## xenotime-type ScPO4
derived from r2SCAN and from AFQMC on cohesion (with the RPA's size correction) results
cohesive energy by AFQMC per volume: 0.5987 eV/Å³